Calculations on KBS2O8 (space group P4/ncc) with HSE06 yield a calculated direct band gap of 8.53 eV and a calculated E_gap with SO coupling of 8.53 eV.
With r2SCAN, we obtain for V6IrSn (space group Pm-3, no. 200) a number of electrons in occupied 5p states per Sn atom of 3.2 and a centre of gravity of the occupied Sn 5p states with respect to the Fermi energy of -3.82 eV.
Calculations on AgBC4N4 (silver tetracyanoborate) (space group P-43m, no. 215) with r2SCAN yield a high-frequency edge of the phonon DOS of 2321 cm^-1.
With r2SCAN, we obtain for BaSrCdAs2 (space group Cmc21, no. 36) a lowest optical phonon frequency at Γ (imaginary shown as negative) of 61.57 cm^-1, a mean κ_lat (T = 300 K) of 1.855 W/m·K and an isotropic average of the lattice thermal conductivity tensor at room temperature in the absence of isotopic disorder of 1.861 W/m·K.